First-principles data

r2SCAN run on CoFeSb2Ti2 (I-42d), neutral point defect Vac_{Sb}, simulation box of 24 atoms (remark: doubtful) finished: mean outward NN displacement Δr around the defect = -0.372 angstrom, maximum host-atom displacement = 0.820 angstrom
r2SCAN run on S8V9 (P1), neutral point defect Va_{V} (site 5 of 9), simulation box of 34 atoms finished: mean outward NN displacement Δr around the defect = -0.030 angstrom, maximum host-atom displacement = 0.116 angstrom
r²SCAN+D3(BJ) run on S3Se3Sn2Ta (P3m1), neutral point defect Se_{Sn} (site 2 of 2), simulation box of 36 atoms finished: mean outward NN displacement Δr around the defect = -0.014 angstrom, maximum host-atom displacement = 0.053 angstrom
r2SCAN run on B2Ba2O6Sr (C2/m), neutral point defect Vac_{Ba}, simulation box of 33 atoms finished: mean outward NN displacement Δr around the defect = 0.242 angstrom, maximum host-atom displacement = 0.754 angstrom
r2SCAN run on Ag2SiSnTe4 (Fmm2), neutral point defect Vac_{Ag}, simulation box of 32 atoms finished: mean outward NN displacement Δr around the defect = -0.167 angstrom, maximum host-atom displacement = 0.321 angstrom
r2SCAN run on Sr4Cu3Ga (Pmm2), neutral Sr vacancy (next to 6 Cu, 1 Ga and 6 Sr), 32-atom cell finished: mean outward NN displacement Δr around the defect = -0.034 angstrom, maximum host-atom displacement = 0.386 angstrom
PBEsol run on Fe3Ni4PdPt4 (Pm), neutral point defect Vac_{Fe} (next to 5 Ni and 7 Pt), simulation box of 24 atoms finished: mean outward NN displacement Δr around the defect = -0.007 angstrom, maximum host-atom displacement = 0.048 angstrom
r2SCAN run on CaPdNi3B (P6/mmm), neutral Pd vacancy, 36-atom cell finished: mean outward NN displacement Δr around the defect = -0.021 angstrom, maximum host-atom displacement = 0.205 angstrom